Calculated properties

With DFT-r2SCAN, we obtain for rhombohedral Ca$_3$Cu$_8$Ni in R$\bar{3}$m, no. 166 an interband ε$_2$ at 0.5 eV of 93, an interband ε$_2$ at 0.75 eV of 49, an interband ε$_2$ at 1 eV of 35, an interband ε$_2$ at 1.25 eV of 21, an interband ε$_2$ at 1.5 eV of 15 and an interband ε$_2$ at 2 eV of 11. With DFT-r2SCAN, we obtain for monoclinic AgGaLa$_2$Rh in P2$_1$/m, no. 11 an interband ε$_2$ at 3 eV of 12 and an interband ε$_2$ at 5 eV of 6.7.